DFT results

Compound; Symmetry; Functional; Site-resolved magnetic moment (Cr) [μB]; Site-resolved magnetic moment (U) [μB]
Tl3Cr2UTe6; C2/m; r2SCAN+rVV10; 3.42; 2.45